Calculated properties

Crystal & Space group & System & Theory & Remark & Result \\
\hline
ordered In0.5Al0.5Sb & R3m & Al_In, at the allowed chemical potentials that minimize its formation energy & r²SCAN+rVV10 with HSE06 band edges & - & formation energy with the Fermi level at midgap -0.04 eV \\
ordered Mg0.5Zn0.5Se & Cm & Mg_Zn, 2a position (0.49, 0, 0.49), optimal growth conditions for forming this defect & r²SCAN+rVV10 with HSE06 band edges & - & ΔE_f(q = 0) with the Fermi energy at the VBM 0.04 eV \\
Y4FeGa & P-1 & - & r²SCAN & - & calculated band gap 0.0 eV \\
KYbSe2 & R-3m & - & r²SCAN+rVV10 & - & volume dependence of the magnetic moment, ∂ln m/∂ln V -0.11; bulk modulus of elasticity 39.5 GPa \\
BaZnMnF6 & P312 & - & r²SCAN+U & - & shear modulus G 19.8 GPa; elastic modulus 53.8 GPa; Poisson's ratio σ 0.36; density ρ 4.26 g/cm^3; bulk modulus of elasticity 61.8 GPa; universal elastic anisotropy index 1.7 \\
RbAg2Br4 & P4_2/mmc & - & r²SCAN+rVV10 & - & N(E_F) 0.70 per eV per atom \\
Ba8IrPdPt2 & Cmmm & - & r²SCAN & - & unscreened plasma energy of the conduction electrons 1.89 eV; unscreened plasma energy (minimum over polarisation directions) 1.83 eV; lowest plasmon energy 6.95 eV; plasmonic figure of merit −ε′/ε″ at 633 nm 0.31; solar absorptivity of the opaque material 56 %; visible light transmission (VLT) through a 10 nm film 51 % \\
ZrNi4P2 & P4_2/mnm & (110) facet, spin polarization neglected & r²SCAN & - & specific surface energy 2.1 J/m^2 \\
Sc6CoAl2 & P-62m & - & r²SCAN & metallic, and in good metals electrons carry most of the heat & Pugh's ductility index (B/G) 1.90; speed of sound (longitudinal) 6.11 km/s; transverse elastic wave velocity v_t 3.40 km/s; Debye velocity 3.78 km/s; Θ_D 408 K; lower limit of lattice thermal conductivity 0.94 W m⁻¹ K⁻¹ \\
Sr2BN2I & P21/m & (001) surface, ending in SrNI over B & r²SCAN & - & specific surface energy 0.4 J/m^2 \\
CaLiP & P63/mmc & - & PBEsol+SOC & - & calculated E_g^dir 1.421 eV \\
La3CSb & Pm-3m & - & r²SCAN+rVV10 & - & PDOS(E_F) of lanthanum 5d orbitals per eV per atom of La 0.87; PDOS(E_F) of lanthanum 4f orbitals per eV per atom of La 0.13; PDOS(E_F) of carbon 2p orbitals per eV per atom of C 0.23; PDOS(E_F) of antimony 5s orbitals per eV per atom of Sb 0.011; PDOS(E_F) of antimony 5p orbitals per eV per atom of Sb 0.096 \\